Simulation summary

W2Ta [P4/mmm] by r2SCAN, intrinsic part, bands filled at 300 K → spin Hall conductivity in r2SCAN with the spin along its own flow 17 ħ/e S/cm, spin Hall conductivity in r2SCAN -819 ħ/e S/cm